Computed values

B2 RuSi; PET-OMAD-S (machine-learned potential); conventional cell volume (Z = 1) 24.61 Å³
GeSbAsTe (R3m); vdW-DF3-opt2; conventional cell volume (hexagonal axes) 324.1 Å³; number of atoms in the cell 12; volume per atom 27.01 Å³